Computed values

BaMnO(BO₃) in Pnma; r2SCAN+U; average Bader volume of Ba 23.4 Å3; average Bader volume of Mn 8.4 Å3; average Bader volume of B 1.6 Å3; average Bader volume of O 14.0 Å3
ordered CuBr₀.₅Cl₁.₅ in C2/m; r2SCAN+U+rVV10; average Bader volume of Cu 11.2 Å3; average Bader volume of Br 29.6 Å3; average Bader volume of Cl 26.7 Å3
Ca₃Pd₂In₃ in P-62m; r2SCAN meta-GGA; average Bader volume of Ca 14.2 Å3; average Bader volume of Pd 28.5 Å3; average Bader volume of In 32.0 Å3
Li₂AgLaI₆ in R3; r2SCAN+rVV10; average Bader volume of Li 4.3 Å3; average Bader volume of Ag 21.6 Å3; average Bader volume of La 22.8 Å3; average Bader volume of I 48.3 Å3
Rb3CaMn2Cl9 in P-3m1; r2SCAN+U+rVV10; average Bader volume of Rb 28.9 Å3; average Bader volume of Ca 12.4 Å3; average Bader volume of Mn 11.0 Å3; average Bader volume of Cl 31.5 Å3
ZnGa2Sn in Cmcm; r2SCAN meta-GGA; average Bader volume of Zn 16.7 Å3; average Bader volume of Ga 19.1 Å3; average Bader volume of Sn 24.6 Å3
Hf₂Nb₂Rh in I4/mmm; r2SCAN meta-GGA; average Bader volume of Hf 15.4 Å3; average Bader volume of Nb 19.1 Å3; average Bader volume of Rh 22.4 Å3
BaPdZrTe₃ in P2₁/m; r2SCAN+rVV10; average Bader volume of Ba 27.6 Å3; average Bader volume of Pd 21.4 Å3; average Bader volume of Zr 15.0 Å3; average Bader volume of Te 37.2 Å3
CaAuAs in P6₃/mmc; r2SCAN meta-GGA; average Bader volume of Ca 13.9 Å3; average Bader volume of Au 27.0 Å3; average Bader volume of As 26.2 Å3
YNi3Be2 in P6/mmm; r2SCAN meta-GGA; average Bader volume of Y 14.2 Å3; average Bader volume of Ni 17.7 Å3; average Bader volume of Be 2.9 Å3
GaSnO(BO₃) in Pnma; r2SCAN meta-GGA; average Bader volume of Ga 6.9 Å3; average Bader volume of Sn 23.0 Å3; average Bader volume of B 1.6 Å3; average Bader volume of O 13.3 Å3
W3MoTe2Se2S4 in P3m1; r2SCAN+rVV10; average Bader volume of W 14.4 Å3; average Bader volume of Mo 13.0 Å3; average Bader volume of Te 26.7 Å3; average Bader volume of Se 23.7 Å3; average Bader volume of S 22.0 Å3
Mg₃NiRh₂Zn₃ in P-62m; r2SCAN meta-GGA; average Bader volume of Mg 5.6 Å3; average Bader volume of Ni 16.7 Å3; average Bader volume of Rh 25.2 Å3; average Bader volume of Zn 16.5 Å3
La₃AsS₂ in Immm; r2SCAN+rVV10; average Bader volume of La 22.8 Å3; average Bader volume of As 33.6 Å3; average Bader volume of S 29.0 Å3
Ag₂Br₂F in Pnma; r2SCAN meta-GGA; average Bader volume of Ag 18.3 Å3; average Bader volume of Br 30.0 Å3; average Bader volume of F 15.1 Å3
C7H7CaNO6 in C2/c; r2SCAN+rVV10; average Bader volume of Ca 12.0 Å3; average Bader volume of C 8.4 Å3; average Bader volume of O 18.1 Å3; average Bader volume of N 15.1 Å3; average Bader volume of H 3.3 Å3
Rb₃VS₃ in P2₁/c; r2SCAN+rVV10; average Bader volume of Rb 28.8 Å3; average Bader volume of V 11.4 Å3; average Bader volume of S 37.6 Å3
TlBiSnS₃ in P2₁/m; r2SCAN+rVV10; average Bader volume of Tl 29.3 Å3; average Bader volume of Bi 21.9 Å3; average Bader volume of Sn 22.7 Å3; average Bader volume of S 27.3 Å3
PdGaF₅ in Immm; r2SCAN meta-GGA; average Bader volume of Pd 15.6 Å3; average Bader volume of Ga 6.3 Å3; average Bader volume of F 14.4 Å3
Sr3RhZn in Pmmn; r2SCAN meta-GGA; average Bader volume of Sr 25.6 Å3; average Bader volume of Rh 45.5 Å3; average Bader volume of Zn 42.6 Å3
NbWMo₂ in F-43m; r2SCAN meta-GGA; average Bader volume of Nb 14.0 Å3; average Bader volume of W 18.4 Å3; average Bader volume of Mo 16.2 Å3
Sc₂CrAuC in P4/mmm; r2SCAN meta-GGA; average Bader volume of Sc 10.6 Å3; average Bader volume of Cr 13.7 Å3; average Bader volume of Au 31.4 Å3; average Bader volume of C 14.4 Å3
Ti₃NbMn₂ in P4/mmm; r2SCAN meta-GGA; average Bader volume of Ti 10.8 Å3; average Bader volume of Nb 21.8 Å3; average Bader volume of Mn 17.3 Å3
SrPt₄Bi₁₂ in Im-3; r2SCAN+rVV10; average Bader volume of Sr 22.1 Å3; average Bader volume of Pt 24.6 Å3; average Bader volume of Bi 30.8 Å3